Computed values

r2SCAN+rVV10 gives C₁₄H₈Ag₂N₈ [P1̄] an energy of formation of 0.2 eV per atom.

r2SCAN+rVV10 predicts that Sn₂SiS₄ [Cm] has an energy of formation of -0.5 eV per atom.

r2SCAN+rVV10 gives PaGa₂Br₆ [R3̄] an energy of formation of -1.1 eV per atom.

MACE-MPA-0 (machine-learned potential) gives MoIrRuNb [Pmmm] an energy of formation of -0.2 eV per atom.